Computed values

Task: estimate the r2SCAN result for Ga_i diffusion in Cu2O (Pn-3m) (cuprite, q = +1).
Answer: migration barrier (in all three dimensions) 0.58 eV

Q: What does HSE06 give for KTeOF5 (P4/nmm)?
A: The calculated least direct gap is 5.34 eV and the calculated band gap with spin-orbit coupling is 5.32 eV.

Task: estimate the r2SCAN result for ZrTi2N4 (Cmcm) (remark: has imaginary modes; without LO-TO splitting).
Answer: highest zone-center phonon frequency 726 cm-1

Q: What does HSE06 give for Mg3La2O6 (R3m) (remark: doubtful: the cell is unstable against strain in DFT)?
A: The elastic constant C11 is 122.3 GPa, the elastic constant C12 is 109.4 GPa, the elastic constant C13 is 78.13 GPa, the elastic constant C33 is 181.4 GPa and the elastic constant C44 is 21.92 GPa.

Q: What does PBEsol give for Ba2ScTaO6 (P4/mmm)?
A: The static dielectric constant is 71.6.

Task: estimate the r²SCAN with spin–orbit coupling result for holes in HfNb3O6 (R-3) (remark: The undoped crystal's own electrons and holes change the coefficient by 10 μV/K or more up to 10¹⁸ per cm³ at 900 K, and the second set's often at heavier doping and lower temperature too. Those values hang on the gap, and on giving electrons and holes the same relaxation time. r2SCAN usually makes a gap too narrow. HSE06 gives these bands a gap of 2.00 eV).
Answer: Seebeck coefficient at 600 K (doping 1e+18 per cm³) 708 μV/K, Seebeck coefficient at 600 K (doping 1e+19 per cm³) 509 μV/K, Seebeck coefficient at 600 K (doping 1e+20 per cm³) 312 μV/K and Seebeck coefficient at 600 K (doping 1e+21 per cm³) 122 μV/K

Task: estimate the r2SCAN result for SrCa4Ag5 (P4/mmm).
Answer: shear modulus 15.7 GPa, Young's modulus 41.4 GPa, Poisson ratio 0.32, density 5.05 g/cm³, hydrostatic bulk modulus 38.4 GPa and universal anisotropy index 0.11

Task: estimate the PET-OMAD-S (machine-learned potential) result for BaRh2AsP (I4mm) (remark: without LO-TO splitting).
Answer: highest zone-center phonon frequency 332 cm-1

Q: What does r2SCAN give for Na2BeGe2O6 (Fdd2)?
A: The hole mass (along b) is 11 m_e, the hole mass (along a) is 17 m_e and the hole mass (along c) is 20 m_e.

Task: estimate the r2SCAN result for Ac2MgH8 (Imm2).
Answer: formation energy -0.53 eV/atom

Q: What does r2SCAN give for LuNiP (P6_3/mmc) (remark: metallic, and in good metals electrons carry most of the heat)?
A: The bulk over shear modulus is 1.95, the longitudinal sound speed is 5.05 km/s, the transverse sound speed is 2.78 km/s, the mean sound speed is 3.10 km/s, the Debye temperature is 368 K and the minimum lattice thermal conductivity is 0.94 W/(m K).

Q: What does r²SCAN+rVV10 give for AuAs3Te4 (I4/mmm)?
A: The mean Bader charge (Au) is -0.26 e, the mean Bader charge (As) is -0.06 e and the mean Bader charge (Te) is 0.11 e.